Simulation summary

1. Hf$_{2}$Zr$_{5}$N$_{7}$ (C2/m, no. 12): PBEsol unit cell volume (Z = 2) 326.8 Å³
2. KTlTeSe4 (Cm): r²SCAN+rVV10 unit cell volume (14 atoms) 411.0 Å³
3. Pd$_{3}$In (Pm$\bar{3}$m, no. 221): rev-vdW-DF2 unit cell volume (4 atoms) 64.28 Å³
4. Hf$_{2}$NbN$_{2}$ (R3m, no. 160): PBE cell volume V (hexagonal axes) 201.8 Å³, number of atoms in the cell 15, volume per atom 13.46 Å³
5. baddeleyite (zirconium(IV) oxide): PBEsol volume of the unit cell 139.5 Å³, number of formula units Z 4
6. Ag$_{4}$PbNiO$_{6}$ (P312, no. 149): r²SCAN+U unit cell volume 166.2 Å³, number of atoms in the cell 12
7. La$_{2}$NiAlO$_{6}$ (P4/mmm, no. 123): PBEsol conventional cell volume (Z = 1) 107.7 Å³
8. Mg$_{2}$CaBN$_{3}$ (P6$_{3}$/mmc, no. 194): r²SCAN unit-cell volume (Z = 2) 200.6 Å³
9. Ge$_{2}$TiCl$_{7}$F (Cm, no. 8): rev-vdW-DF2 cell volume V 538.2 Å³, number of atoms in the cell 22
10. Ta$_{2}$Nb$_{10}$InSn$_{3}$ (Pmmm, no. 47): r²SCAN volume of the conventional unit cell (16 atoms) 298.6 Å³, volume per atom 18.66 Å³
11. ZrZn2Ga (P4/mmm): r²SCAN unit cell volume 65.56 Å³, number of formula units Z 1
12. disilicon hexabromide (R$\bar{3}$, no. 148): PBEsol+D3 unit cell volume (hexagonal axes) 752.4 Å³, number of atoms in the cell 24